Simulation summary

Calculations on electron carriers in ordered AgTe0.5S1.5 [Cc, No. 9] with HSE06+SOC yield a S at carrier concentration 1e+18 cm⁻³ and T = 300 K of -570 μV K⁻¹, a S at carrier concentration 1e+19 cm⁻³ and T = 300 K of -373 μV K⁻¹, a S at carrier concentration 1e+20 cm⁻³ and T = 300 K of -181 μV K⁻¹ and a S at carrier concentration 1e+21 cm⁻³ and T = 300 K of -53 μV K⁻¹.
With HSE06+SOC, we obtain for holes in the valence band of ordered Sr0.8Ca0.2Te [I4/mmm, No. 139] a S at carrier concentration 1e+18 cm⁻³ and T = 300 K of 455 μV K⁻¹, a S at carrier concentration 1e+19 cm⁻³ and T = 300 K of 261 μV K⁻¹, a S at carrier concentration 1e+20 cm⁻³ and T = 300 K of 96 μV K⁻¹ and a S at carrier concentration 1e+21 cm⁻³ and T = 300 K of 25 μV K⁻¹.
Calculations on electrons in FeB-type HfSi [Pnma] with r²SCAN+SOC (remark: The undoped crystal's own electrons and holes change the coefficient by 10 μV/K or more up to 10²¹ per cm³ at 300 K, up to 10²¹ at 600 K and up to 10²¹ at 900 K, and the second set's often at heavier doping and lower temperature too. Those values hang on the overlap, and on giving electrons and holes the same relaxation time. HSE06 gives these bands no gap) yield a S at carrier concentration 1e+18 cm⁻³ and T = 300 K of -19 μV K⁻¹, a S at carrier concentration 1e+19 cm⁻³ and T = 300 K of -19 μV K⁻¹, a S at carrier concentration 1e+20 cm⁻³ and T = 300 K of -20 μV K⁻¹ and a S at carrier concentration 1e+21 cm⁻³ and T = 300 K of -20 μV K⁻¹.
With r²SCAN+SOC, we obtain for electron carriers in ordered Sr0.5Ca0.5Ga2O4 [Imm2, No. 44] a S at carrier concentration 1e+18 cm⁻³ and T = 300 K of -364 μV K⁻¹, a S at carrier concentration 1e+19 cm⁻³ and T = 300 K of -178 μV K⁻¹ and a S at carrier concentration 1e+20 cm⁻³ and T = 300 K of -52 μV K⁻¹.
With r²SCAN+SOC, we obtain for holes in ruarsite (RuAsS) [P21/c] (remark: The undoped crystal's own electrons and holes change the coefficient by 10 μV/K or more up to 10¹⁹ per cm³ at 900 K, and the second set's often at heavier doping and lower temperature too. Those values hang on the gap, and on giving electrons and holes the same relaxation time. r2SCAN usually makes a gap too narrow. HSE06 gives these bands a gap of 1.51 eV) a S at carrier concentration 1e+18 cm⁻³ and T = 300 K of 674 μV K⁻¹, a S at carrier concentration 1e+19 cm⁻³ and T = 300 K of 477 μV K⁻¹, a S at carrier concentration 1e+20 cm⁻³ and T = 300 K of 288 μV K⁻¹ and a S at carrier concentration 1e+21 cm⁻³ and T = 300 K of 128 μV K⁻¹.
Calculations on holes in the valence band of Li2SnTeO6 [Pnn2, No. 34] with r²SCAN+SOC yield a S at carrier concentration 1e+18 cm⁻³ and T = 300 K of 659 μV K⁻¹, a S at carrier concentration 1e+19 cm⁻³ and T = 300 K of 461 μV K⁻¹, a S at carrier concentration 1e+20 cm⁻³ and T = 300 K of 266 μV K⁻¹ and a S at carrier concentration 1e+21 cm⁻³ and T = 300 K of 99 μV K⁻¹.
With r²SCAN+SOC, we obtain for holes in Ba3ScTe5 [P63/mcm] (remark: The undoped crystal's own electrons and holes change the coefficient by 10 μV/K or more up to 10²⁰ per cm³ at 300 K, up to 10²¹ at 600 K and up to 10²¹ at 900 K, and the second set's often at heavier doping and lower temperature too. Those values, of which some even have their sign reversed, hang on the overlap, and on giving electrons and holes the same relaxation time. r2SCAN can close a real gap. HSE06 gives these bands no gap) a S at carrier concentration 1e+18 cm⁻³ and T = 300 K of -4 μV K⁻¹, a S at carrier concentration 1e+19 cm⁻³ and T = 300 K of -4 μV K⁻¹, a S at carrier concentration 1e+20 cm⁻³ and T = 300 K of 0 μV K⁻¹ and a S at carrier concentration 1e+21 cm⁻³ and T = 300 K of -2 μV K⁻¹.
With HSE06+SOC, we obtain for holes in SnS [Cmc21] a S at carrier concentration 1e+18 cm⁻³ and T = 300 K of 425 μV K⁻¹, a S at carrier concentration 1e+19 cm⁻³ and T = 300 K of 233 μV K⁻¹, a S at carrier concentration 1e+20 cm⁻³ and T = 300 K of 86 μV K⁻¹ and a S at carrier concentration 1e+21 cm⁻³ and T = 300 K of 44 μV K⁻¹.
Calculations on electron carriers in kotoite-type Cd3(BO3)2 with HSE06+SOC yield a S at carrier concentration 1e+18 cm⁻³ and T = 300 K of -371 μV K⁻¹, a S at carrier concentration 1e+19 cm⁻³ and T = 300 K of -184 μV K⁻¹ and a S at carrier concentration 1e+20 cm⁻³ and T = 300 K of -54 μV K⁻¹.
With r²SCAN+SOC, we obtain for holes in the valence band of MgIn2O4 [P4_122, No. 91] a S at carrier concentration 1e+18 cm⁻³ and T = 300 K of 757 μV K⁻¹, a S at carrier concentration 1e+19 cm⁻³ and T = 300 K of 559 μV K⁻¹, a S at carrier concentration 1e+20 cm⁻³ and T = 300 K of 362 μV K⁻¹ and a S at carrier concentration 1e+21 cm⁻³ and T = 300 K of 172 μV K⁻¹.
With r²SCAN+SOC, we obtain for electron carriers in Mg2GeO4 [Fd-3m, No. 227] a S at carrier concentration 1e+18 cm⁻³ and T = 300 K of -359 μV K⁻¹, a S at carrier concentration 1e+19 cm⁻³ and T = 300 K of -174 μV K⁻¹ and a S at carrier concentration 1e+20 cm⁻³ and T = 300 K of -50 μV K⁻¹.
Calculations on electrons in Zr3Al4C6 [R-3m] with r²SCAN+SOC (remark: The undoped crystal's own electrons and holes change the coefficient by 10 μV/K or more up to 10²¹ per cm³ at 300 K, up to 10²¹ at 600 K and up to 10²¹ at 900 K, and the second set's often at heavier doping and lower temperature too. Those values, of which some even have their sign reversed, hang on the overlap, and on giving electrons and holes the same relaxation time. r2SCAN can close a real gap. HSE06 gives these bands no gap) yield a S at carrier concentration 1e+18 cm⁻³ and T = 300 K of 2 μV K⁻¹, a S at carrier concentration 1e+19 cm⁻³ and T = 300 K of 2 μV K⁻¹, a S at carrier concentration 1e+20 cm⁻³ and T = 300 K of 2 μV K⁻¹ and a S at carrier concentration 1e+21 cm⁻³ and T = 300 K of -2 μV K⁻¹.
Calculations on holes in the valence band of YB2C2 [P4/mbm, No. 127] with r²SCAN+SOC (remark: The undoped crystal's own electrons and holes change the coefficient by 10 μV/K or more up to 10²¹ per cm³ at 300 K, up to 10²¹ at 600 K and up to 10²¹ at 900 K, and the second set's often at heavier doping and lower temperature too. Those values, of which some even have their sign reversed, hang on the overlap, and on giving electrons and holes the same relaxation time. r2SCAN can close a real gap. HSE06 gives these bands no gap) yield a S at carrier concentration 1e+18 cm⁻³ and T = 300 K of -5 μV K⁻¹, a S at carrier concentration 1e+19 cm⁻³ and T = 300 K of -5 μV K⁻¹, a S at carrier concentration 1e+20 cm⁻³ and T = 300 K of -5 μV K⁻¹ and a S at carrier concentration 1e+21 cm⁻³ and T = 300 K of -6 μV K⁻¹.
With HSE06+SOC, we obtain for holes in the valence band of CsCdAuS2 [Cmme, No. 67] a S at carrier concentration 1e+18 cm⁻³ and T = 300 K of 494 μV K⁻¹, a S at carrier concentration 1e+19 cm⁻³ and T = 300 K of 301 μV K⁻¹, a S at carrier concentration 1e+20 cm⁻³ and T = 300 K of 149 μV K⁻¹ and a S at carrier concentration 1e+21 cm⁻³ and T = 300 K of 66 μV K⁻¹.
Calculations on electron carriers in CdC7H2O6·3H2O [P1, No. 1] with HSE06+SOC (remark: The electrons are so heavy that they may hop rather than move in bands, which the calculation assumes) yield a S at carrier concentration 1e+18 cm⁻³ and T = 300 K of -710 μV K⁻¹, a S at carrier concentration 1e+19 cm⁻³ and T = 300 K of -512 μV K⁻¹, a S at carrier concentration 1e+20 cm⁻³ and T = 300 K of -316 μV K⁻¹ and a S at carrier concentration 1e+21 cm⁻³ and T = 300 K of -139 μV K⁻¹.
With r²SCAN+SOC, we obtain for holes in the valence band of RbCuPdSe5 [P2_1/m, No. 11] (remark: The undoped crystal's own electrons and holes change the coefficient by 10 μV/K or more up to 10¹⁸ per cm³ at 900 K, and the second set's often at heavier doping and lower temperature too. Those values hang on the gap, and on giving electrons and holes the same relaxation time. r2SCAN usually makes a gap too narrow. HSE06 gives these bands a gap of 1.75 eV) a S at carrier concentration 1e+18 cm⁻³ and T = 300 K of 625 μV K⁻¹, a S at carrier concentration 1e+19 cm⁻³ and T = 300 K of 428 μV K⁻¹, a S at carrier concentration 1e+20 cm⁻³ and T = 300 K of 240 μV K⁻¹ and a S at carrier concentration 1e+21 cm⁻³ and T = 300 K of 83 μV K⁻¹.